DFT results

| crystal | space group | method | remark | carrier thermal conductivity at room temperature according to the Wiedemann–Franz law [W/m·K] | bulk modulus divided by modulus of rigidity | longitudinal speed of sound [km s⁻¹] | shear wave velocity [km s⁻¹] | mean sound speed [km s⁻¹] | Debye temperature [K] | κ$_{min}$ [W/m·K] |
|---|---|---|---|---|---|---|---|---|---|---|
| Hf$_{3}$Cu | P4/mmm, tetragonal | r²SCAN | metallic, and in good metals electrons carry most of the heat | 14 | 2.21 | 3.87 | 2.06 | 2.30 | 254 | 0.61 |